DFT results

A pair made of an O vacancy defect and a Zr atom occupying a Si lattice site in quartz (O2Si) (P3_221, No. 154) was studied in DFT-HSE06 (remark: Zr_Si–v_O(+2) may not be converged; shallow levels aren't counted), where its highest stable charge state equals 2 e. Within DFT-HSE06, a pair made of a Hf atom occupying a Zr lattice site and a F atom occupying an O lattice site in monoclinic O2Zr (P2_1/c, No. 14) (remark: shallow levels aren't counted) is found to have a highest stable charge state of 1 e and a lowest stable net charge of 0 e. Within DFT-HSE06, a pair made of an In vacancy defect and a Te atom occupying an As lattice site in CuAu-I ordered As2GaIn (an ordered alloy) (remark: shallow levels aren't counted) is found to have a highest stable charge state of 0 e and a lowest stable net charge of -2 e. A pair made of a Li atom occupying a Ga lattice site and an Al atom occupying a Ga lattice site in GaN was studied in DFT-HSE06 (remark: shallow levels aren't counted), where its highest stable charge state equals 1 e and its lowest stable net charge equals -2 e. A F interstitial defect in cubic In2O3 was studied in DFT-HSE06 (remark: F_i(+1) can rearrange into a lower defect; F_i can rearrange into a lower defect; shallow levels aren't counted), where its highest stable charge state equals 1 e. Within DFT-HSE06, a pair made of an Y atom occupying a Hf lattice site and an Al atom occupying a Hf lattice site in HfO4Zr (Pc, No. 7) (an ordered alloy) (remark: the host may rearrange around Al_Hf–Y_Hf(0); shallow levels aren't counted) is found to have a highest stable charge state of 0 e. A pair made of an O vacancy defect and a C atom occupying an O lattice site in monoclinic HfO2 (P2_1/c, No. 14) was studied in DFT-HSE06 (remark: C_O–v_O(+8) may not be converged; shallow levels aren't counted), where its highest stable charge state equals 8 e. Al on Si's site next to Te on Si's site in diamond cubic Si (Fd-3m) was studied in DFT-HSE06 (remark: shallow levels aren't counted), where its highest stable charge state equals 1 e and its lowest stable net charge equals 0 e. A pair made of a Zr atom occupying an Al lattice site and a C atom occupying a N lattice site in AlN was studied in DFT-HSE06 (remark: C_N–Zr_Al(+4) may not be converged; shallow levels aren't counted), where its highest stable charge state equals 4 e. A pair made of a Ga vacancy defect and an O atom occupying a P lattice site in GaP was studied in DFT-HSE06 (remark: shallow levels aren't counted), where its highest stable charge state equals 0 e and its lowest stable net charge equals -2 e. Within DFT-HSE06, the Bi–vacancy pair in Ge (remark: shallow levels aren't counted) is found to have a highest stable charge state of 0 e and a lowest stable net charge of -3 e. Within DFT-HSE06, a pair made of an O interstitial defect and a H interstitial defect in β-N4Si3 (P6_3/m, No. 176) (remark: shallow levels aren't counted) is found to have a highest stable charge state of 1 e and a lowest stable net charge of -3 e.